Compound, Symmetry, Theory, QE at 248 nm [%]
CeHf7O16, "P1, No. 1", "a photodiode's simulation (drift-diffusion, with HSE06's gap and AMSET on r2SCAN's bands)", 100